Task: estimate the r2SCAN result for Ru$_{2}$Ni$_{2}$La$_{2}$PbSrO$_{12}$ in P1.
Answer: unit cell volume (20 atoms) 243.2 Å³ and volume per atom 12.16 Å³

Q: What does PBEsol give for Ca$_{2}$Ba$_{2}$As$_{2}$O in I4/mmm?
A: The cell volume (Z = 2) is 366.3 Å³.

Q: What does r2SCAN give for Ga$_{2}$Au$_{2}$Ca$_{5}$ in Cmce?
A: The cell volume is 974.2 Å³ and the number of formula units Z is 4.

Task: estimate the r2SCAN result for CuSr$_{2}$LiAs$_{2}$ in P$\bar{6}$m2.
Answer: volume of the unit cell 137.5 Å³, number of atoms in the cell 6 and volume per atom 22.92 Å³

Q: What does GFN1-xTB (tight binding) give for Al$_{3}$GaAs$_{2}$PSb in Pm?
A: The unit cell volume is 183.4 Å³ and the number of formula units Z is 1.

Q: What does r2SCAN+rVV10 give for Cr2Br7Cl in Cm?
A: The cell volume (20 atoms) is 550.4 Å³.

Q: What does LDA give for Cd2Hg4STe5 in P3m1?
A: The volume of the conventional unit cell is 386.2 Å³ and the number of atoms in the cell is 12.

Q: What does PBE+D3 give for Cd$_{4}$Mg$_{3}$SeTe$_{6}$ in Cm?
A: The volume of the unit cell is 935.8 Å³ and the number of atoms in the cell is 28.

Task: estimate the r2SCAN result for YMg2Tl in P4/mmm.
Answer: volume of the conventional unit cell (4 atoms) 98.00 Å³

Task: estimate the PBEsol result for Sc$_{2}$AsSe in R$\bar{3}$m.
Answer: cell volume V (hexagonal axes) 237.4 Å³ and number of atoms in the cell 12

Task: estimate the rigid-ion Morse (force field) result for Cu$_{4}$SrBaO$_{4}$ in I$\bar{4}$m2 (remark: doubtful: it relaxed to a cell whose proportions differ from the given one's by over 8%).
Answer: cell volume (20 atoms) 298.2 Å³ and volume per atom 14.91 Å³

Q: What does PBEsol give for RhRu6 in R-3m?
A: The unit cell volume (hexagonal axes, 21 atoms) is 281.2 Å³.

Q: What does r2SCAN give for Al$_{2}$Ir$_{2}$La in I4/mmm?
A: The cell volume (Z = 2) is 189.1 Å³.

Task: estimate the HISS result for ScZn$_{2}$LiSe$_{4}$ in I$\bar{4}$2m.
Answer: unit cell volume (Z = 2) 388.3 Å³ and volume per atom 24.27 Å³

Task: estimate the r2SCAN+rVV10 result for AuTlI$_{4}$ in P2$_{1}$/c.
Answer: cell volume V (Z = 2) 456.6 Å³

Task: estimate the MACE-MPA-0 (machine-learned potential) result for In$_{2}$PtPd in Fm$\bar{3}$m.
Answer: unit cell volume 287.9 Å³ and number of atoms in the cell 16

Task: estimate the r2SCAN result for MgCeGeH in P4/nmm.
Answer: conventional cell volume 147.0 Å³ and number of formula units Z 2

Q: What does PBEsol give for SnCuZr in Pnma?
A: The volume of the conventional unit cell is 217.9 Å³ and the number of formula units Z is 4.

Q: What does SevenNet-l3i5 (machine-learned potential) give for Rb$_{2}$P$_{2}$SO$_{5}$ in Imm2?
A: The volume of the conventional unit cell (20 atoms) is 445.6 Å³.

Q: What does HSE06 give for ZnPtRhMn in F$\bar{4}$3m?
A: The cell volume is 228.6 Å³ and the number of atoms in the cell is 16.

Task: estimate the PET-OMat-S (machine-learned potential) result for W3Cr2 in P4/mmm.
Answer: unit-cell volume 143.7 Å³ and number of atoms in the cell 10

Q: What does LDA give for BaB$_{6}$ (barium hexaboride) in Pm$\bar{3}$m?
A: The unit cell volume (Z = 1) is 75.00 Å³.

Q: What does r2SCAN give for Al$_{3}$LuLa$_{2}$O$_{9}$ in Cmmm?
A: The conventional cell volume is 314.5 Å³ and the number of formula units Z is 2.

Task: estimate the PBEsol result for Sc3In2N5 in Immm.
Answer: unit cell volume 233.9 Å³, number of atoms in the cell 20 and volume per atom 11.70 Å³